compound & symmetry & case & functional & result \\
\hline
VTiGe4 & C2/m & - & DFT-HSE06 & lowest optical phonon at the zone centre (negative if imaginary) 112.2 cm⁻¹ \\
ZrN on ZnS(001) & - & - & DFT-r2SCAN & interface energy 0.939 J/m² \\
Ag6Cl5F & C2/m & - & r2SCAN shifted to the HSE06 gap & computed onset above band gap 1.86 eV; onset of direct absorption at 10 per μm 4.23 eV; direct absorption at 589 nm 0.00 per μm; efficiency of an ideal solar cell 0.5 μm thick by direct absorption 1.0 % \\
MgSn(PO4)2 & C2/m & p-type conduction & r2SCAN+SOC & Seebeck coefficient at 300 K (doping 1e+18 per cm³) 684 μV/K; Seebeck coefficient at 300 K (doping 1e+19 per cm³) 486 μV/K; Seebeck coefficient at 300 K (doping 1e+20 per cm³) 292 μV/K; Seebeck coefficient at 300 K (doping 1e+21 per cm³) 118 μV/K \\
HfAu4Al3 & R-3m & - & DFT-r2SCAN & unscreened plasma energy of free electrons 5.01 eV; least unscreened plasma energy over polarisations 4.53 eV; lowest plasmon 14.69 eV; plasmonic quality −ε1/ε2 at 633 nm 0.16; sunlight absorbed by an opaque piece 35 %; daylight through a 10 nm film 17 % \\
Pd3AuIn & C2/c & - & DFT-HSE06 & formation energy -0.51 eV/atom \\
Cs3AgTe2O8 & P-3m1 & - & r2SCAN shifted to the HSE06 gap & refractive index at long wavelengths 1.80; electronic permittivity 3.22; refractive index at 589 nm 1.84; birefringence at long wavelengths 0.022; birefringence at 589 nm 0.021; Abbe number 23 \\
Al2Ge2O7 & C2/c & - & Boltzmann equation in r2SCAN & share of the lattice thermal conductivity that is tunnelling between modes at 300 K by the Boltzmann equation in r2SCAN 4.60 %; ratio of the best direction's lattice thermal conductivity to the worst's at 300 K by the Boltzmann equation in r2SCAN 1.07; lattice thermal conductivity in its worst direction at 300 K by the Boltzmann equation in r2SCAN 11.63 W/(m K); mean width of the phonons, as a share of their frequency, at 300 K by the Boltzmann equation in r2SCAN 1.26 %; mean lattice thermal conductivity in r2SCAN at 300 K 12.09 W/(m K) \\